[DFT (PBEsol)] rhombohedral BiFeO3 in R3c (remark: in its own antiferromagnetic order): magnetic moment = 0.00 μB per formula unit
[DFT (LDA)] monoclinic Cr3MnS4 in P2/m, No. 10 (remark: not the ground state): net moment per formula unit = 8.78 μB
[hybrid DFT (HSE06)] monoclinic Cd5(BO3)2F4 in P21/c, No. 14: total spin moment = 0.00 μB/formula unit
[DFT (r2SCAN)] orthorhombic YBO3 in Cmcm, No. 63: total spin moment = 0.00 μB/formula unit